First-principles data

UPt2Sn (space group P63/mmc), +1.6% biaxial strain in the (0001) plane
functional: PBEsol+SOC
remark: doubtful
net magnetic moment μ: 0.10 Bohr magnetons per atom

GaP/Al0.5625Ga0.4375As0.25P0.75 interface, (001) orientation, at the in-plane lattice constant of GaP
functional: HSE06 + SOC
CBO (Al0.5625Ga0.4375As0.25P0.75 − GaP): -0.339 eV
VBO (GaP − Al0.5625Ga0.4375As0.25P0.75): 0.106 eV
calculated energy gap of GaP: 2.218 eV
calculated energy gap of Al0.5625Ga0.4375As0.25P0.75: 1.984 eV

La4RuPd2 (space group C2/m, No. 12)
functional: r2SCAN
Pd NQCC (absolute value): 100 MHz
maximum palladium nuclear quadrupole resonance (NQR) frequency: 27.0 MHz

Pb2GeTeSe2 (space group P3m1), (10-12) surface
functional: r²SCAN+rVV10
E_surf: 0.35 J m⁻²

Ga7As6Sb (space group R3m, No. 160), +3% biaxial strain in the (0001) plane
functional: r2SCAN
lattice strain Δd/d_0 of the (0001) planes: -1.214 %

LiOsO3 (space group R-3c, No. 167)
functional: r²SCAN shifted to the HSE06 gap
refractive index at 589 nm (E ⊥ c): 5.73
refractive index along the c axis at 589 nm: 6.47

Ga2Ti7O6 (space group C2/m), at 300 K
functional: r2SCAN
force from third-order IFCs as % of that from second-order IFCs at classical thermal displacements: 16
four-phonon percentage of the total scattering rate of heat-carrying phonons: 4
percent of lattice heat conduction due to interband phonon tunneling: 2

MoGaAl (space group P1, No. 1)
functional: r2SCAN
avg. Bader vol. (Mo): 20.2 Å3
avg. Bader vol. (Ga): 16.2 Å3
avg. Bader vol. (Al): 9.0 Å3

CoAl3O6 (space group R3)
functional: r²SCAN+U
static k value: 9.6

Ta2NbSi6 (space group C222, No. 21)
functional: r2SCAN
average volume per atom: 14.4 Å³ per atom

Ti2Ru3Si (space group Cmmm, No. 65)
functional: r2SCAN
R(450 nm): 58 %
R(550 nm): 57 %
R(633 nm): 55 %
R(650 nm): 55 %

palmierite-type Sr3V2O8(0001)/orthorhombic BiNbO4(010) junction
functional: r²SCAN+rVV10
interface separation energy: 1.05 J m⁻²
shortest nearest-neighbor distance across the interface: 2.20 Å
dipole-induced potential shift at the interface: -0.511 eV

La2CuZn4Si3 (space group P-4m2)
functional: r2SCAN
interband part of Im ε(ω) at a photon energy of 3 eV: 18
interband part of Im ε(ω) at a photon energy of 5 eV: 8.6

Cd2Sn2SbP3 (space group C2)
functional: HSE06 + SOC
Seebeck coefficient along the maximum-conductivity direction at zero doping and T = 600 K: -435 μV/K
Seebeck coefficient along the maximum-conductivity direction at zero doping and T = 900 K: -279 μV/K
S (undoped, second-best conducting axis, 600 K): -468 μV/K
S (undoped, second-best conducting axis, 900 K): -301 μV/K
Seebeck coefficient α without doping (third most conductive axis, T = 600 K): -491 μV/K
Seebeck coefficient α without doping (third most conductive axis, T = 900 K): -313 μV/K

hexagonal NbB2(10-11)/tetragonal HgCdTe2(100) [zincblende (110)] junction
functional: r²SCAN+rVV10
shortest nearest-neighbor distance across the interface: 2.26 Å
dipole-induced potential shift at the interface: 0.0236 eV

CuMg31O32 (space group Pm-3m, No. 221)
functional: r2SCAN
net magnetic moment μ: 0.02 Bohr magnetons per atom